| formula | symmetry | method | remark | result |
|---|---|---|---|---|
| tetragonal CsInTe₂ | I-4m2, No. 119 | DFT-LDA | - | unit cell volume (Z = 2) 296.0 Å³ |
| tetragonal Sc₄ZrAu | P4/mmm, No. 123 | r2SCAN+SOC | - | unit cell volume 137.9 Å³; number of atoms in the cell 6 |
| cubic Hg₂₇S₂₆Cl | F-43m, No. 216 | HSE | - | unit cell volume 5683 Å³; number of atoms in the cell 216 |
| TaSF2 | P4/mmm | GGA-PBEsol | - | unit cell volume 76.54 Å³; number of formula units Z 1 |
| monoclinic CaZnHf₂N₄ | Cm, No. 8 | r²SCAN | - | unit cell volume (Z = 8) 799.4 Å³ |
| hexagonal AuCNS | P6₃mc, No. 186 | PET-MAD-S 1.6 (machine-learned potential) | - | unit cell volume 171.4 Å³; number of atoms in the cell 8; volume per atom 21.43 Å³ |
| hexagonal MoCu₃Co₂ | P-6m2, No. 187 | mBEEF | - | unit cell volume (Z = 1) 73.15 Å³ |
| Pd2Au3AgIn3 | P-62m | PET-MAD-S 1.6 (machine-learned potential) | - | unit cell volume (Z = 1) 166.0 Å³ |
| BaIn2P2 | P63/mmc | SCAN+rVV10 | - | unit cell volume (10 atoms) 276.3 Å³ |
| triclinic Ta₁₀Nb₃ | P-1, No. 2 | r²SCAN | - | unit cell volume 234.5 Å³; number of formula units Z 1; volume per atom 18.04 Å³ |
| tetragonal AgAuZn₅ | P4/mmm, No. 123 | r²SCAN | - | unit cell volume (Z = 1) 112.8 Å³ |
| tetragonal KBiSe₂ | P4/mbm, No. 127 | LAK | - | unit cell volume (Z = 2) 253.5 Å³ |
| half-Heusler LiCdP | F-43m, No. 216 | r2SCAN+rVV10 | - | unit cell volume 223.4 Å³; number of formula units Z 4 |
| orthorhombic Mn₂PtPd | Pmmm, No. 47 | PET-OMat-S (machine-learned potential) | doubtful: it relaxed to a cell whose proportions differ from the given one's by over 8% | unit cell volume (Z = 1) 60.41 Å³; volume per atom 15.10 Å³ |
| monoclinic AgPtTe₄ | P2/m, No. 10 | r2SCAN+rVV10 | - | unit cell volume 155.3 Å³; number of formula units Z 1; volume per atom 25.89 Å³ |
| tetragonal Ga₃As₂N | I-4m2, No. 119 | GGA-PBEsol | - | unit cell volume (Z = 2) 220.0 Å³ |
| tetragonal FePtCoNi₅ | P4/mmm, No. 123 | HSE | - | unit cell volume (8 atoms) 94.74 Å³ |
| CdIn2S4 | I-42m | TM | - | unit cell volume (14 atoms) 349.9 Å³ |
| HfGa2-type TiAl₂ | - | PET-OMAD-S (machine-learned potential) | - | unit cell volume 373.3 Å³; number of atoms in the cell 24 |
| cubic Ba₂AuSb | Fm-3m, No. 225 | PET-OMat-S (machine-learned potential) | - | unit cell volume (16 atoms) 579.6 Å³; volume per atom 36.23 Å³ |
| USi2 | I41/amd | PBE0 | - | unit cell volume 226.7 Å³; number of atoms in the cell 12 |
| L12 AlFe₃ | Pm-3m, No. 221 | EAM (force field) | - | unit cell volume (4 atoms) 53.44 Å³ |
| orthorhombic CoNi₂Ga₂Ge | Cmmm, No. 65 | r²SCAN | - | unit cell volume (Z = 2) 165.1 Å³ |
| monoclinic Fe₆Sn | C2/m, No. 12 | GGA-PBEsol | - | unit cell volume 171.9 Å³; number of atoms in the cell 14; volume per atom 12.28 Å³ |
| orthorhombic HfZnAl | Cmmm, No. 65 | r²SCAN | - | unit cell volume 205.6 Å³; number of atoms in the cell 12; volume per atom 17.13 Å³ |
| TiVO3 | R3c | r2SCAN+U | - | unit cell volume (hexagonal axes, 30 atoms) 312.0 Å³ |
| orthorhombic HfV₂TiO₈ | Cmm2, No. 35 | PET-OMat-S (machine-learned potential) | - | unit cell volume 263.7 Å³; number of formula units Z 2 |
| orthorhombic Sn₄Ge₃Si₃ | Imm2, No. 44 | GGA-PBE | - | unit cell volume 549.2 Å³; number of formula units Z 2 |
| cubic YPt₂ | Fd-3m, No. 227 | r2SCAN+rVV10 | - | unit cell volume 442.3 Å³; number of formula units Z 8; volume per atom 18.43 Å³ |
| monoclinic BiSbSTe₂ | Pm, No. 6 | GGA-PBEsol | - | unit cell volume 305.7 Å³; number of atoms in the cell 10; volume per atom 30.57 Å³ |
| KMn2SbTe | I4mm | r2SCAN+rVV10 | - | unit cell volume 284.9 Å³; number of atoms in the cell 10; volume per atom 28.49 Å³ |
| trigonal EuCd₂Sb₂ | P-3m1, No. 164 | r2SCAN+rVV10 | - | unit cell volume (Z = 1) 146.3 Å³; volume per atom 29.27 Å³ |